C$_{10}$H$_{12}$P$_{2}$O$_{4}$ (P$\bar{1}$, no. 2) by HISS+SOC -> calculated band gap 5.20 eV
Ga$_{12}$Zn$_{5}$O$_{2}$N$_{14}$ (Pm, no. 6) by HSE06 -> calculated band gap 1.93 eV
Nb2Mn3Ge (R-3m) by r²SCAN -> calculated band gap 0.00 eV
BeSrPH (P3m1, no. 156) by HSEsol -> calculated band gap 1.96 eV